GGA-PBEsol gives Sc<sub>3</sub>BN<sub>4</sub> (Imm2) a volume of 12.1 Å^3/atom.
r2SCAN meta-GGA predicts that a (111) slab of barium gallium nitride (Ba<sub>3</sub>Ga<sub>2</sub>N<sub>4</sub>) (Pnna) (top layer Ga, then Ba) has an unoccupied surface-state position below the conduction band edge of 1.11 eV and a direction-averaged surface stress (tensile positive) of 0.8 N/m.
r2SCAN meta-GGA predicts that Cm<sub>2</sub>(CN<sub>2</sub>)NCl (Cmmm) has a formation energy relative to the convex hull of 0.0 meV per atom, an atomisation energy per atom of 5.86 eV atom⁻¹, a calculated density of 8.33 g/cm³, a net magnetic moment of 0.00 μB per formula unit and an energy of formation including the spin-orbit interaction of -1.437 eV atom⁻¹.
r2SCAN+rVV10 predicts that Cs2Pt3USe6 (Fmmm) (remark: without LO-TO splitting) has a highest-frequency Γ mode without LO–TO splitting of 238 1/cm.
r2SCAN+rVV10 with HSE06 band edges gives P63mc GaN(0001)A on P-3m1 MgCl2(0001), fit 2 a valence band step from MgCl<sub>2</sub> to GaN of 0.353 eV and a conduction band step from MgCl<sub>2</sub> to GaN of -3.45 eV.
r2SCAN+rVV10 with HSE06 band edges predicts that the Pnma Ni<sub>2</sub>Si(101)/Cmcm DyCl<sub>3</sub>(010) interface (remark: this method failed a lab check: a barrier's change between two metals on one substrate; 4f levels left out) has a Schottky barrier to the conduction band of 0.453 eV and a Schottky barrier to the valence band of 4.33 eV.
HSE03 gives intermetallic SrYMg<sub>4</sub>Pt<sub>2</sub> (Amm2) (under uniaxial strain of +2% in the [100] direction) a calculated bandgap energy of 0.00 eV.
r2SCAN meta-GGA gives strontium gallium nitride (Sr<sub>8</sub>Ga<sub>3</sub>N<sub>8</sub>) (C2/m) a Sr 4d projected DOS at the Fermi level (states/eV per Sr atom) of 0.044, a Ga 4s projected DOS at the Fermi level (states/eV per Ga atom) of 0.013, a Ga 4p projected DOS at the Fermi level (states/eV per Ga atom) of 0.034 and a N 2p projected DOS at the Fermi level (states/eV per N atom) of 0.066.
r2SCAN meta-GGA predicts that yttrium copper silicide (Y<sub>3</sub>Cu<sub>7</sub>Si<sub>4</sub>) (C2/m) has a volume of 15.6 Å^3/atom.
r2SCAN meta-GGA predicts that Ba3CaIr2Ag2N2 (Fmmm) has a calculated bandgap energy of 0.00 eV.
HSE06 hybrid DFT gives intermetallic V<sub>2</sub>TaSn (Cmcm) ((001) biaxial strain, ε<sub>∥</sub> = -2.25%, ε<sub>⊥</sub> = 0) a lowest zone-centre optic mode frequency (negative when imaginary) of 79.94 1/cm.
r2SCAN+rVV10 gives GeOF<sub>2</sub> (C2/m) a formation energy relative to the convex hull of 78 meV per atom, an atomisation energy per atom of 4.42 eV atom⁻¹ and a calculated density of 4.06 g/cm³.
r2SCAN meta-GGA predicts that intermetallic Mg<sub>2</sub>Pt<sub>3</sub>In (Cmmm) has an elastic stiffness C44 of 81.2 GPa, an elastic stiffness C55 of 79.0 GPa and an elastic stiffness C66 of 96.4 GPa.
r2SCAN and HSE06 predicts that ZnMnCr4S8 (F-43m) has a largest thickness-shear coupling k² of 0.1 %, a maximum e<sub>31</sub>,f of a clamped film of 0.07 C/m² and an energy-harvesting figure of merit FOM_max of 0.06 GPa.
r2SCAN with HSE06 band edges predicts that the V<sub>O</sub> defect in thortveitite-type Sc<sub>2</sub>Si<sub>2</sub>O<sub>7</sub> (2c site (0, 0, 0.5), most favorable growth conditions for this defect) (remark: further charges may be stable) has a defect formation energy at the valence band maximum (q = +2) of -6.69 eV and a defect formation energy at the valence band maximum (q = 0) of 0.92 eV.
r2SCAN meta-GGA predicts that lanthanum yttrium oxide (La<sub>3</sub>YO<sub>6</sub>) (R-3) has a Bader partial charge averaged over La sites of 2.10 e, a Bader partial charge averaged over Y sites of 2.20 e and a Bader partial charge averaged over O sites of -1.42 e.
r2SCAN meta-GGA gives intermetallic DyNiIn (P-62m) a volume of 19.8 Å^3/atom.
r2SCAN meta-GGA predicts that intermetallic Sc<sub>4</sub>RhPdCu<sub>2</sub> (R-3m) has a bulk modulus B<sub>0</sub> of 113 GPa.
r2SCAN meta-GGA gives copper magnesium aluminum oxide (CuMg<sub>14</sub>AlO<sub>16</sub>) (Pmmm) a magnetic moment of 0.00 μB per atom.
r2SCAN meta-GGA predicts that a neutral As-on-Ga antisite (site 1 of 7) in Ga7P3As4 (R3m) (42-atom cell, from the pure elements) has an E<sub>f</sub> of 2.57 eV.
r2SCAN meta-GGA gives the (11-20) surface of RbLiPbCl6 (P312) (13.2 Å film) an E<sub>vac</sub> − E<sub>CBM</sub> of 6.39 eV.
r2SCAN meta-GGA gives V<sub>3</sub>Nb<sub>3</sub>Ge<sub>2</sub>Si (P-62m) (AFM, alternating (0001) planes) a volume of 15.2 Å^3/atom.
dielectric-dependent PBE0 predicts that a-Hf<sub>2</sub>Sc<sub>2</sub>O<sub>7</sub> in contact with single-layer WS<sub>2</sub> (remark: a learned potential made the glass; this method failed its lab check) has a calculated insulator bandgap E<sub>g</sub> of 6.079 eV.
HSE06 hybrid DFT predicts that Mg<sub>2</sub>Zn<sub>2</sub>S<sub>3</sub>Te (R3m) has a calculated direct band gap of 1.209 eV.
r2SCAN meta-GGA predicts that lithium strontium vanadium nitride (Li<sub>3</sub>SrVN<sub>3</sub>) (R-3) has a V<sub>zz</sub> at the N nucleus of 3.22 ×10²¹ V/m², an EFG asymmetry (N) of 0.72, a modulus of the nitrogen nuclear quadrupole coupling e²Qq/h of 1.59 MHz and a frequency of the uppermost N NQR line of 1.48 MHz.
r2SCAN meta-GGA predicts that Ti<sub>2</sub>Cr<sub>2</sub>CN<sub>3</sub> (Cmm2) (under uniaxial strain of +1.5% in the [001] direction) has a volume of 9.4 Å^3/atom.
r2SCAN meta-GGA predicts that intermetallic Ta<sub>2</sub>Nb<sub>6</sub>W (P-1) has an elastic shear modulus of 43.8 GPa, an elastic modulus of 122 GPa, a Poisson's ratio (μ) of 0.39, a calculated density of 11.5 g/cm³, a bulk modulus (K) of 193 GPa and a universal anisotropy index (5G_V/G<sub>R</sub> + K<sub>V</sub>/K<sub>R</sub> − 6) of 0.57.
r2SCAN meta-GGA gives intermetallic MgGa<sub>9</sub>Al<sub>2</sub> (P4/mmm) a number of 4s electrons per gallium atom in filled states of 1.2, an E<sub>F</sub>-referenced center of mass of the occupied Ga 4s partial DOS of -5.45 eV, a number of 4p electrons per gallium atom in filled states of 2.0, an E<sub>F</sub>-referenced center of mass of the occupied Ga 4p partial DOS of -4.32 eV, a number of 3p electrons per aluminum atom in filled states of 1.8 and an E<sub>F</sub>-referenced center of mass of the occupied Al 3p partial DOS of -4.97 eV.
r2SCAN+rVV10 predicts that a film of P4/mmm Ba<sub>2</sub>Nb<sub>5</sub>O<sub>9</sub>(001) on R-3m KNdTe<sub>2</sub>(10-14) has a d<sub>min</sub> (film–substrate) of 2.57 Å and an interfacial dipole of -0.93 eV.
r2SCAN meta-GGA gives magnesium nickel silicide (MgNiSi<sub>2</sub>) (P2<sub>1</sub>/m) a SC transition temperature (mu star = 0.10) of 0.32 K and a SC transition temperature (mu star = 0.16) of 0.00 K.
r2SCAN meta-GGA predicts that intermetallic Ni<sub>9</sub>AlSn<sub>2</sub> (P4/mmm) has an elastic stiffness C11 of 276 GPa, an elastic stiffness C12 of 144 GPa, an elastic stiffness C13 of 154 GPa, an elastic stiffness C33 of 256 GPa, an elastic stiffness C44 of 118 GPa and an elastic stiffness C66 of 118 GPa.
r2SCAN meta-GGA predicts that intermetallic Mg<sub>3</sub>Hg(110) surface (Pm-3m) has a work function of 3.82 eV.